{"formula": "Mg3Y2Lu2Co2", "sg": "C2/m", "case": "C2/m order with 75% unlike pairs", "xc": "r²SCAN+rVV10", "remark": "doubtful: it includes the strain energy of another functional's geometry", "energy per atom referenced to the P2/m atomic arrangement [meV/atom]": -7.531}